DFT results

With r²SCAN, we obtain for Sc3Fe2Ge7 in Cmmm an EFG tensor eigenvalue Vzz for Fe of -0.86 ×10²¹ V/m² and a Fe-site field-gradient asymmetry parameter of 0.46.
With r²SCAN, we obtain for Pd2CuGa6 in P-3m1 an EFG tensor eigenvalue Vzz for Pd of -2.53 ×10²¹ V/m², a Pd-site field-gradient asymmetry parameter of 0.00, an abs(CQ) for Pd of 40.4 MHz, a highest nuclear quadrupole resonance frequency of palladium of 12.1 MHz, an EFG tensor eigenvalue Vzz for Cu of 0.85 ×10²¹ V/m² and a Cu-site field-gradient asymmetry parameter of 0.00.
Calculations on Ba2Zn5Sn in Cmcm with r²SCAN yield an EFG tensor eigenvalue Vzz for Sn of -9.88 ×10²¹ V/m² and a Sn-site field-gradient asymmetry parameter of 0.27.
With r²SCAN, we obtain for Sc2MnSn2 in C2/m an EFG tensor eigenvalue Vzz for Mn of 2.47 ×10²¹ V/m², a Mn-site field-gradient asymmetry parameter of 0.72, an abs(CQ) for Mn of 19.7 MHz and a highest nuclear quadrupole resonance frequency of manganese of 5.46 MHz.
With r²SCAN, we obtain for Ta4SiC2As in P-6m2 an EFG tensor eigenvalue Vzz for Si of -3.60 ×10²¹ V/m², a Si-site field-gradient asymmetry parameter of 0.00, an EFG tensor eigenvalue Vzz for C of 0.10 ×10²¹ V/m², a C-site field-gradient asymmetry parameter of 0.00, an EFG tensor eigenvalue Vzz for As of -1.04 ×10²¹ V/m² and an As-site field-gradient asymmetry parameter of 0.00.
With r²SCAN, we obtain for Sr2CoN2 in I4/mmm an EFG tensor eigenvalue Vzz for Sr of 6.79 ×10²¹ V/m², a Sr-site field-gradient asymmetry parameter of 0.06, an abs(CQ) for Sr of 50.1 MHz, a highest nuclear quadrupole resonance frequency of strontium of 8.34 MHz, an EFG tensor eigenvalue Vzz for Co of -25.9 ×10²¹ V/m² and a Co-site field-gradient asymmetry parameter of 0.04.
With r²SCAN, we obtain for La2Ru2In3 in P-1 an EFG tensor eigenvalue Vzz for La of 16.7 ×10²¹ V/m², a La-site field-gradient asymmetry parameter of 0.22, an abs(CQ) for La of 83.1 MHz, a highest nuclear quadrupole resonance frequency of lanthanum of 17.7 MHz, an EFG tensor eigenvalue Vzz for Ru of 15.3 ×10²¹ V/m² and a Ru-site field-gradient asymmetry parameter of 0.19.
With r²SCAN, we obtain for Pd3Cd in I4/mmm an EFG tensor eigenvalue Vzz for Cd of 0.13 ×10²¹ V/m² and a Cd-site field-gradient asymmetry parameter of 0.00.
With r²SCAN, we obtain for Zr2TiN3 in Immm an EFG tensor eigenvalue Vzz for Zr of -1.27 ×10²¹ V/m², a Zr-site field-gradient asymmetry parameter of 0.38, an abs(CQ) for Zr of 5.42 MHz, a highest nuclear quadrupole resonance frequency of zirconium of 1.58 MHz, an EFG tensor eigenvalue Vzz for Ti of 1.17 ×10²¹ V/m² and a Ti-site field-gradient asymmetry parameter of 0.30.
Calculations on AgRh2Te4 in Fd-3m with r2SCAN+rVV10 yield an EFG tensor eigenvalue Vzz for Ag of 0.00 ×10²¹ V/m², an EFG tensor eigenvalue Vzz for Rh of -2.70 ×10²¹ V/m², a Rh-site field-gradient asymmetry parameter of 0.00, an EFG tensor eigenvalue Vzz for Te of 2.56 ×10²¹ V/m² and a Te-site field-gradient asymmetry parameter of 0.00.
With r2SCAN+U+rVV10, we obtain for Cs4FeSbCl12 in P4/mmm an EFG tensor eigenvalue Vzz for Cs of -3.36 ×10²¹ V/m², a Cs-site field-gradient asymmetry parameter of 0.41, an abs(CQ) for Cs of 0.279 MHz, a highest nuclear quadrupole resonance frequency of cesium of 0.059 MHz, an EFG tensor eigenvalue Vzz for Fe of 0.60 ×10²¹ V/m² and a Fe-site field-gradient asymmetry parameter of 0.00.
Calculations on Ca3Pt8Sb in R3m with r²SCAN yield an EFG tensor eigenvalue Vzz for Sb of 1.06 ×10²¹ V/m², a Sb-site field-gradient asymmetry parameter of 0.00, an abs(CQ) for Sb of 14.0 MHz and a highest nuclear quadrupole resonance frequency of antimony of 4.19 MHz.
Calculations on Pt8Cu2Au in C2/m with r²SCAN yield an EFG tensor eigenvalue Vzz for Cu of 0.90 ×10²¹ V/m², a Cu-site field-gradient asymmetry parameter of 0.56, an abs(CQ) for Cu of 4.81 MHz and a highest nuclear quadrupole resonance frequency of copper of 2.53 MHz.
Calculations on Sr2LaTaO6 in P21/c with r²SCAN yield an EFG tensor eigenvalue Vzz for Sr of -5.48 ×10²¹ V/m², a Sr-site field-gradient asymmetry parameter of 0.33, an abs(CQ) for Sr of 40.5 MHz, a highest nuclear quadrupole resonance frequency of strontium of 6.68 MHz, an EFG tensor eigenvalue Vzz for La of 5.52 ×10²¹ V/m² and a La-site field-gradient asymmetry parameter of 0.66.
Calculations on Sc2ZrGa2 in P4/mbm with r²SCAN yield an EFG tensor eigenvalue Vzz for Sc of -1.20 ×10²¹ V/m², a Sc-site field-gradient asymmetry parameter of 0.01, an abs(CQ) for Sc of 6.37 MHz, a highest nuclear quadrupole resonance frequency of scandium of 1.37 MHz, an EFG tensor eigenvalue Vzz for Zr of 5.28 ×10²¹ V/m² and a Zr-site field-gradient asymmetry parameter of 0.00.
With r²SCAN, we obtain for Ta2FeRh in P4/mmm an EFG tensor eigenvalue Vzz for Rh of -0.47 ×10²¹ V/m² and a Rh-site field-gradient asymmetry parameter of 0.00.
Calculations on ZrSnS4 in Pmn21 with r2SCAN+rVV10 yield an EFG tensor eigenvalue Vzz for Zr of 4.64 ×10²¹ V/m², a Zr-site field-gradient asymmetry parameter of 0.26, an abs(CQ) for Zr of 19.7 MHz, a highest nuclear quadrupole resonance frequency of zirconium of 5.85 MHz, an EFG tensor eigenvalue Vzz for Sn of 5.28 ×10²¹ V/m² and a Sn-site field-gradient asymmetry parameter of 0.16.
With r²SCAN, we obtain for La5Al2Ge in I4/mcm an EFG tensor eigenvalue Vzz for Al of -1.23 ×10²¹ V/m², an abs(CQ) for Al of 4.35 MHz, a highest nuclear quadrupole resonance frequency of aluminum of 1.29 MHz, an EFG tensor eigenvalue Vzz for Ge of -7.63 ×10²¹ V/m² and a Ge-site field-gradient asymmetry parameter of 0.00.
With r²SCAN, we obtain for L12 Mn3Ge an EFG tensor eigenvalue Vzz for Mn of -5.78 ×10²¹ V/m², a Mn-site field-gradient asymmetry parameter of 0.10, an abs(CQ) for Mn of 46.1 MHz, a highest nuclear quadrupole resonance frequency of manganese of 13.8 MHz, an EFG tensor eigenvalue Vzz for Ge of 0.66 ×10²¹ V/m² and a Ge-site field-gradient asymmetry parameter of 0.00.
Calculations on Y6CrTe2 in P-62m with r2SCAN+rVV10 yield an EFG tensor eigenvalue Vzz for Cr of 2.35 ×10²¹ V/m², a Cr-site field-gradient asymmetry parameter of 0.00, an abs(CQ) for Cr of 8.54 MHz, a highest nuclear quadrupole resonance frequency of chromium of 4.27 MHz, an EFG tensor eigenvalue Vzz for Te of -3.23 ×10²¹ V/m² and a Te-site field-gradient asymmetry parameter of 0.00.
Calculations on Sr3TeO6 in R-3 with r²SCAN yield an EFG tensor eigenvalue Vzz for Te of -0.54 ×10²¹ V/m², a Te-site field-gradient asymmetry parameter of 0.00, an EFG tensor eigenvalue Vzz for O of 9.82 ×10²¹ V/m², an O-site field-gradient asymmetry parameter of 0.21, an abs(CQ) for O of 6.08 MHz and a highest nuclear quadrupole resonance frequency of oxygen of 1.81 MHz.
With r2SCAN+U, we obtain for Ba2Gd2Co4O11 in P2/m an EFG tensor eigenvalue Vzz for Ba of -6.45 ×10²¹ V/m², a Ba-site field-gradient asymmetry parameter of 0.99, an abs(CQ) for Ba of 36.8 MHz, a highest nuclear quadrupole resonance frequency of barium of 21.2 MHz, an EFG tensor eigenvalue Vzz for Gd of 2.94 ×10²¹ V/m² and a Gd-site field-gradient asymmetry parameter of 0.39.
Calculations on Sc2FeNiC in P4/mmm with r²SCAN yield an EFG tensor eigenvalue Vzz for Sc of -8.15 ×10²¹ V/m², a Sc-site field-gradient asymmetry parameter of 0.24, an abs(CQ) for Sc of 43.4 MHz, a highest nuclear quadrupole resonance frequency of scandium of 9.24 MHz, an EFG tensor eigenvalue Vzz for Fe of -11.7 ×10²¹ V/m² and a Fe-site field-gradient asymmetry parameter of 0.00.
Calculations on Sc3CoNi2 in P4/mmm with r²SCAN yield an EFG tensor eigenvalue Vzz for Co of 1.72 ×10²¹ V/m², a Co-site field-gradient asymmetry parameter of 0.00, an abs(CQ) for Co of 17.5 MHz, a highest nuclear quadrupole resonance frequency of cobalt of 3.74 MHz, an EFG tensor eigenvalue Vzz for Ni of 0.37 ×10²¹ V/m² and a Ni-site field-gradient asymmetry parameter of 0.00.